Calculated properties

r2SCAN+U gives Tm2MoSbO8 in Cmmm a DOS effective mass m_d* of the conduction band of 3.7 m_e, an effective DOS N_c (T = 300 K) of 1.8e+20 cm⁻³, an energy separation to the next conduction band of the same spin of 0.11 eV, an effective mass (holes) of 2.3 m_e, a hole DOS mass m_dh of 2.2 m_e and a VB effective density of states at 300 K of 8.5e+19 cm⁻³.